Formula, Space group, System, Theory, Remark, Result
CuNiFeF6, P42nm, -, r²SCAN+U, -, "single-axis rms displacement u_rms (Cu, 298 K) 0.086 angstrom; single-axis rms displacement u_rms (Ni, 298 K) 0.081 angstrom; single-axis rms displacement u_rms (Fe, 298 K) 0.083 angstrom; single-axis rms displacement u_rms (F, 298 K) 0.112 angstrom"
Pd(111) deposited on Se(10-10), -, -, r²SCAN+rVV10, this method failed a lab check: work of separation, work per unit area to separate the interface into two free surfaces 1.93 J/m2
Al3GaSb2Bi2, Fmm2, -, PBEsol, without LO-TO splitting, highest Γ-point phonon frequency 313 cm⁻¹
Hf5Al2N3, R-3m, -1% uniaxial strain along [11-20], r²SCAN, -, volume per atom 15 Å^3/atom